Simulation summary

Q: What does r2SCAN meta-GGA give for Ca2Ag5Au4 (Fmmm)?
A: The spectral width of the indefinite-permittivity range is 0.00 eV and the mean imaginary dielectric constant ε₂ due to interband transitions at wavelengths of 800 to 2500 nm is 29.

Q: What does r2SCAN+rVV10 give for intermetallic Ca₂Pd₂Bi₃ (C2/m, #12)?
A: The spectral width of the indefinite-permittivity range is 0.00 eV and the mean imaginary dielectric constant ε₂ due to interband transitions at wavelengths of 800 to 2500 nm is 36.